DFT results

When orthorhombic VNiB$_{3}$ [Pmma] is calculated with DFT (r2SCAN), the conventional cell volume is 156.6 Å³ and the number of formula units Z is 4.

When Ga3AlP4 [P-43m] is calculated with DFT (r2SCAN), the unit cell volume (8 atoms) is 162.6 Å³.

We ran DFT (PBEsol) on orthorhombic IrPtSi$_{2}$ [Pmn2$_{1}$] and found that its unit cell volume (8 atoms) is 115.6 Å³.

We ran DFT (PBEsol) on orthorhombic BaZnCl$_{4}$ [Pbcn] and found that its unit cell volume is 663.7 Å³, its number of atoms in the cell is 24 and its volume per atom is 27.65 Å³.

We ran DFT (r2SCAN) on anosovite-type Ta$_{3}$N$_{5}$ and found that its unit cell volume (32 atoms) is 409.1 Å³.

We ran DFT (r2SCAN) on tetragonal Mg$_{3}$Zn$_{3}$As$_{4}$ [P-42m] and found that its unit cell volume is 216.1 Å³ and its number of formula units Z is 1.

When tetragonal LaCuOS [P4/nmm] is calculated with DFT (r2SCAN), the cell volume V is 134.8 Å³ and the number of atoms in the cell is 8.

When trigonal Co$_{3}$Si$_{5}$ [P-3m1] is calculated with DFT (r2SCAN), the cell volume V is 286.1 Å³ and the number of atoms in the cell is 24.

We ran OFR2 on orthorhombic MgMoMn$_{2}$B$_{4}$ [Pmmm] and found that its cell volume is 76.26 Å³ and its number of formula units Z is 1.

We ran DFT (PBEsol) on Ag3Cu2NiIn2 [R3m] and found that its conventional cell volume (hexagonal axes) is 373.8 Å³ and its number of formula units Z is 3.

When rhombohedral HgGaAsS [R3m] is calculated with DFT-LDA, the cell volume V (hexagonal axes, 12 atoms) is 279.6 Å³ and the volume per atom is 23.30 Å³.

When cubic CrFe$_{12}$Si$_{3}$ [Pm-3m] is calculated with DFT (PBE), the unit cell volume is 177.0 Å³, the number of atoms in the cell is 16 and the volume per atom is 11.06 Å³.

When AsGaS3Zn3 [No. 25] is calculated with r²SCAN+rVV10, the volume of the unit cell is 161.5 Å³, the number of atoms in the cell is 8 and the volume per atom is 20.19 Å³.

When hexagonal Y$_{3}$Pt$_{2}$Au$_{3}$ [P-62m] is calculated with DFT (PBEsol), the unit cell volume (Z = 1) is 165.5 Å³.

We ran r²SCAN+SOC on tetragonal Mg$_{2}$TiVIr$_{2}$Zn$_{2}$ [P-4m2] and found that its volume of the unit cell is 117.4 Å³, its number of formula units Z is 1 and its volume per atom is 14.67 Å³.

When cubic MnFeSb [F-43m] is calculated with DFT (r2SCAN), the conventional cell volume is 217.3 Å³, the number of atoms in the cell is 12 and the volume per atom is 18.11 Å³.

We ran DFT (r2SCAN) on KLa2CuSe6 [C2/c] and found that its unit cell volume (40 atoms) is 1130 Å³.

We ran DFT (r2SCAN) on Rh2HfSn [I4/mmm] and found that its volume of the unit cell (8 atoms) is 133.4 Å³.

We ran optB88-vdW on NaHS [P21/m] and found that its volume of the unit cell (Z = 2) is 102.4 Å³ and its volume per atom is 17.06 Å³.

We ran DFT (r2SCAN) on tetragonal TbCuAsH [P4/nmm] and found that its unit-cell volume is 117.8 Å³ and its number of formula units Z is 2.

When Li4SiGeS6 [P1] is calculated with PET-OMat-S (machine-learned potential), the unit cell volume is 243.2 Å³ and the number of formula units Z is 1.

We ran r²SCAN+SOC on tetragonal BaLaSb [I4/mmm] and found that its conventional cell volume is 464.1 Å³ and its number of atoms in the cell is 12.

When CaAg3 [Pmmn] is calculated with DFT (r2SCAN), the volume of the conventional unit cell (Z = 2) is 165.2 Å³.

When triclinic GaAlTeSSe [P1] is calculated with DFT (PBEsol), the unit-cell volume (10 atoms) is 255.9 Å³.

When orthorhombic ZrB [Pnma] is calculated with PET-OMat-S (machine-learned potential), the unit cell volume is 108.6 Å³ and the number of formula units Z is 4.

When monoclinic Na$_{3}$Li$_{2}$RuO$_{4}$ [C2] is calculated with hybrid DFT (HSE06), the unit cell volume (Z = 2) is 262.3 Å³ and the volume per atom is 13.11 Å³.

We ran WC on tetragonal Ti$_{2}$MoNi [P4/mmm] and found that its volume of the conventional unit cell (Z = 1) is 57.21 Å³.

We ran DFT (r2SCAN) on hexagonal Ta$_{8}$C$_{5}$ [P6$_{3}$mc] and found that its unit-cell volume (26 atoms) is 339.8 Å³ and its volume per atom is 13.07 Å³.

When Ir4Ni4Ge3Si5 [Pm] is calculated with DFT (PBEsol), the conventional cell volume (16 atoms) is 217.0 Å³.

When tetragonal Pt$_{2}$PdZn$_{4}$ [I4/mmm] is calculated with optB86b-vdW, the unit cell volume is 219.2 Å³ and the number of atoms in the cell is 14.

We ran optB86b-vdW on tetragonal TiMoN$_{2}$ [P4/mmm] and found that its conventional cell volume (4 atoms) is 39.06 Å³.

When orthorhombic BiGa$_{2}$OF$_{7}$ [Imm2] is calculated with hybrid DFT (HSE06), the unit cell volume (Z = 2) is 316.4 Å³.